DFT results

L12 Ni$_3$Sn (Pm$\bar{3}$m) by HSE -> cell volume 49.98 Å³, number of atoms in the cell 4
Pt5Pd3Si8 (Pm) by PET-OMAD-S (machine-learned potential) -> cell volume (16 atoms) 236.0 Å³, volume per atom 14.75 Å³
Zr$_8$PdPt$_7$Sn$_2$Ge$_2$Si$_4$ (Cm) by r²SCAN -> cell volume 948.9 Å³, number of atoms in the cell 48
Ti2V2SiC2 (C2/m) by MACE-MPA-0 (machine-learned potential) (remark: doubtful: it relaxed to a cell whose proportions differ from the given one's by over 8%) -> cell volume 184.3 Å³, number of formula units Z 2
hexagonal diamond silicon (P6$_3$/mmc) by GFN1-xTB (tight binding) -> cell volume (4 atoms) 88.11 Å³
VMo$_2$B$_6$ (R$\bar{3}$m) by r²SCAN -> cell volume (hexagonal axes, Z = 3) 233.8 Å³, volume per atom 8.660 Å³
In2GaAl2P5 (R3m) by PET-MAD-S 1.6+D3(BJ) (machine-learned potential) -> cell volume (hexagonal axes, 30 atoms) 665.0 Å³
HfNF (F$\bar{4}$3m) by LDA -> cell volume (12 atoms) 129.7 Å³
AgCdICl2 (Cm) by GGA-PBEsol -> cell volume 574.2 Å³, number of formula units Z 4
B4 magnesium selenide by PBEsol+D4 -> cell volume 102.9 Å³, number of formula units Z 2, volume per atom 25.72 Å³
K3Pd2AuH7 (Pmmm) by r2SCAN+rVV10 -> cell volume 174.6 Å³, number of atoms in the cell 13
molybdenum sulfide selenide (P$\bar{6}$m2) by GFN1-xTB (tight binding) (remark: doubtful: it relaxed to a cell whose proportions differ from the given one's by over 8%) -> cell volume (Z = 4) 228.7 Å³, volume per atom 19.06 Å³